[r2SCAN+rVV10] LiGa(110) (Fd-3m) covered by Na(110) (Im-3m), lattice match 2: work per unit area to separate the interface into two free surfaces = 0.945 J m⁻², d_min (film–substrate) = 2.89 Å, work function of the film minus that of the substrate = -1.20 eV
[r2SCAN+rVV10] NaHoS2(0001) (R-3m) covered by KHoS2(0001) (R-3m): work per unit area to separate the interface into two free surfaces = 1.35 J m⁻², d_min (film–substrate) = 2.99 Å, interface dipole barrier = -1.54 eV
[r2SCAN+rVV10] Na5NpO6(010) (C2/m) covered by BeSe(110) (F-43m): work per unit area to separate the interface into two free surfaces = 0.63 J m⁻², d_min (film–substrate) = 1.50 Å, interface dipole barrier = 2.70 eV
[r2SCAN+rVV10] Nd2O2S(0001) (P-3m1) covered by Ba2ZnBi2(110) (Ibam): work per unit area to separate the interface into two free surfaces = 0.43 J m⁻², d_min (film–substrate) = 2.77 Å, interface dipole barrier = -0.28 eV
[r2SCAN+rVV10] Bi2MoO6(100) (Pca2_1) covered by La(100) (Fm-3m) (remark: this method failed a lab check: work of separation): work per unit area to separate the interface into two free surfaces = 3.62 J m⁻²
[r2SCAN+rVV10] Sb(0001) (R-3m) covered by CaTi2O4(001) (Cmcm): work per unit area to separate the interface into two free surfaces = 1.06 J m⁻², d_min (film–substrate) = 3.13 Å, work function of the film minus that of the substrate = -1.35 eV
[r2SCAN+rVV10] SrTiO3(100) (Pm-3m) covered by CrB(010) (Cmcm) (remark: this method failed a lab check: work of separation): work per unit area to separate the interface into two free surfaces = 2.72 J m⁻²
[r2SCAN+rVV10] R-3m Bi2Se3(0001) on Pnma CuSbS2(001): work per unit area to separate the interface into two free surfaces = 0.37 J m⁻², d_min (film–substrate) = 3.31 Å, interface dipole barrier = 0.65 eV
[r2SCAN+rVV10] Sb2TeSe2(0001) (R3m) covered by K2SiF6(111) (Fm-3m): work per unit area to separate the interface into two free surfaces = 0.19 J m⁻², d_min (film–substrate) = 3.43 Å
[r2SCAN+rVV10] P43212 ZnP2(001) on Fd-3m Si(110), fit 2: work per unit area to separate the interface into two free surfaces = 1.32 J m⁻², d_min (film–substrate) = 2.29 Å, interface dipole barrier = -0.834 eV
[r2SCAN+rVV10] InP(110) (F-43m) covered by RbGeI3(110) (Pm-3m): work per unit area to separate the interface into two free surfaces = 0.297 J m⁻², d_min (film–substrate) = 3.08 Å, interface dipole barrier = -0.621 eV
[r2SCAN+rVV10] Bi2Sn2O7(110) (Fd-3m) covered by Mo(110) (Im-3m) (remark: this method failed a lab check: work of separation): work per unit area to separate the interface into two free surfaces = 2.44 J m⁻²